DFT results

compound, space group, case, theory, remark, result, observed
rock-salt CsCl, "Fm3̄m, #225", -, r2SCAN+rVV10, -, K/G 2.58; speed of sound (longitudinal) 2.70 km/s; v_t 1.37 km/s; average acoustic velocity 1.53 km/s; Debye temperature T_D 132 K; amorphous limit of the lattice thermal conductivity 0.25 W/mK, "CsCl (CsCl structure, Pm-3m): longitudinal speed of sound = 2.839 km/s (polycrystal, derived from elastic constants and density, VRH average); CsCl (CsCl type, Pm-3m): transverse speed of sound = 1.594 km/s (286 K, Hill average from single-crystal constants, ultrasonic pulse); CsCl (Pm-3m): Debye temperature = 175 K"
Ca1 Sc4 Se5, "C2/m, #12", -, r²SCAN, -, number of 3d electrons per scandium atom in filled states 2.0; Sc 3d-band center vs. E_F (occupied states) -3.14 eV; number of 4p electrons per selenium atom in filled states 4.9; Se 4p-band center vs. E_F (occupied states) -5.01 eV, -
RhSeF, P3m1, electrons, HSE06 + spin-orbit coupling, -, maximum power factor divided by relaxation time at 300 K with a Seebeck coefficient magnitude of at least 100 μV/K 5.6 ×10¹⁰ W/(m K² s), -
Ir4Sn3Si, Pm, -, r²SCAN, -, first-neighbor distance r(Ir–Si) 2.44 angstrom; first-neighbor distance r(Ir–Sn) 2.58 angstrom, -
VTe2, P63/mmc, -, r2SCAN+rVV10, -, single-layer electron affinity 4.97 eV; net magnetic moment of the monolayer 1 μB per formula unit; layer thickness d (between outermost atomic centres) 3.47 angstrom; strain ε of the layer when freed from the bulk -1.7 %; layer-to-layer distance in the crystal 6.62 angstrom; closest interlayer contact distance 3.85 angstrom, -
Ac1 I3, "P6₃/m, #176", -, r²SCAN, -, E_form -1.9 eV/atom, -
Mn1 O6 Ti1 V2, "P1, #1", -, r²SCAN, -, asymptotic Curie temperature -187 K, -
chalcopyrite AgGaS₂, "I4̄2d, #122", missing sulfur atom, HSE, -, zero-phonon energy for hole capture at a centre of charge -1 1.89 eV; E_rel (h⁺ capture at q = -1) 0.34 eV; average phonon energy ⟨ħω⟩ for hole trapping at a defect of charge -1 28 meV; lower bound on the electron–phonon coupling strength (Huang–Rhys S) for hole capture at defect charge -1 12.1; classical barrier ΔE_b for non-radiative hole capture in the -1 charge state 1.77 eV; PL band maximum ħω_max for radiative capture of a VBM hole in charge state -1 1.55 eV, -
Bi2 Rb2 S6 U1, "C2/m, #12", -, r2SCAN+rVV10 shifted to the HSE06 gap, -, calculated absorption onset relative to the band gap 0.52 eV; energy at which direct absorption first reaches 10 per micrometre 4.51 eV; α_dir(589 nm) 0.00 per μm; ideal solar conversion efficiency of a 0.5 micron thick PV cell without phonon-assisted absorption 2.7 %, -
Ca3 O10 Se1 Te2, "P2₁, #4", 300 K, r²SCAN, -, median group velocity v_g of the heat carriers in the direction of maximum thermal conductivity 1.7 km/s; median heat-carrier lifetime in the most thermally conductive direction 2.1 ps, -
VNi2 on 3C-SiC(110), -, -, r2SCAN with HSE06 band edges, this method failed its lab check, Φ_Bn 0.79 eV; Φ_Bp 1.43 eV, -
Br6 C4, "C2/m, #12", -, HSE06+BSE, -, binding energy of the lowest Q = 0 exciton 1.849 eV; lowest bright exciton energy 3.637 eV; refractive index n at 589 nm with electron-hole interaction 1.907, -